First-principles data

MgPtCuGa in F-43m by MS2 (remark: doubtful: it includes the strain energy of another functional's geometry) → formation enthalpy -0.47 eV/atom
C8H5NO6 in C2/c by r²SCAN+rVV10 → formation enthalpy -0.45 eV/atom
BeCd3Te4 in Cm by DFT-PBEsol → formation enthalpy -0.34 eV/atom
A-site-ordered perovskite DyCu3Mn4O12 by r²SCAN+U → formation enthalpy -1.87 eV/atom
AgCrS2 in R3m by DFT-r2SCAN → formation enthalpy -0.73 eV/atom
SrCuZn2 in R-3m by DFT-r2SCAN → formation enthalpy -0.20 eV/atom
Hf2TaCo2 in Immm by DFT-r2SCAN → formation enthalpy -0.18 eV/atom
ScCoB in Pnma by DFT-r2SCAN → formation enthalpy -0.46 eV/atom
Ba5Bi2Te2 in R3 by r²SCAN+rVV10 → formation enthalpy -1.57 eV/atom
Y2Ir4RhB4 in Fmmm by SevenNet-0 (machine-learned potential) → formation enthalpy -0.73 eV/atom
Ni0.375Zn0.625WO4 in P2/c, substitutionally disordered alloy by r²SCAN+U → formation enthalpy -2.03 eV/atom
Cu3SbTe4 in C2/m by DFT-HSE06 → formation enthalpy -0.04 eV/atom